[r²SCAN] GaN [Pnma], nonmagnetic calculation: volumetric mass density = 5.35 g cm⁻³, cohesive energy (E_coh) = 4.30 eV per atom [observed: GaN (P63mc): cohesive energy 204.7 kcal/mol (298 K); GaN (zincblende, wurtzite): density 6.1 g/cm³ (300 K)]
[r2SCAN with HSE06 band edges] Na2PdP2O7 [C2/c], point defect Cl_O, 8f (0.19, 0.48, 0.39) (remark: further charges may be stable): E(+/0) - E_VBM = 2.16 eV, E_CBM - E(+/0) = 1.54 eV